Computed values

Cs4SnSiP4 [I222]
functional: DFT-r2SCAN
net magnetic moment per formula unit: 0.00 μB

monoclinic Co₂Cs₃F₁₀ [Pm]
functional: r2SCAN+U
remark: the magnetic order is undecided
total spin moment: 3.0 μB per formula unit

hexagonal GaO₃Y [P6₃cm]
functional: DFT-r2SCAN
total magnetic moment: 0.00 μB/formula unit

Ti3CrGe4 [R-3m]
functional: DFT-r2SCAN
remark: another spin order may be lower
net magnetic moment: 2.36 μB per formula unit

rhombohedral N₆Pa₄S [R3̄m]
functional: DFT-r2SCAN
magnetic moment per formula unit: 0.00 μB

cubic K₃SbSe₃ [P2₁3]
functional: r2SCAN+rVV10
magnetic moment per formula unit: 0.00 μB

tetragonal AsBeKO₄ [I4̄]
functional: DFT-r2SCAN
net moment: 0.00 μB/formula unit

trigonal Ba₂O₁₈Si₇Tc [P312]
functional: r2SCANh
remark: the magnetic order is undecided
magnetic moment: 3.00 μB/formula unit